Ba<sub>2</sub>MnO<sub>4</sub> (I4/mmm, #139); G₀W₀@HSE06; smallest direct QP gap between same-spin bands from one-shot GW on HSE06: 2.66 eV; spin splitting of the conduction band edge (HSE06+G0W0): 0.00 eV; HSE06+G0W0 band gap: 2.52 eV; VBM spin splitting (G0W0, HSE06 starting point): 0.00 eV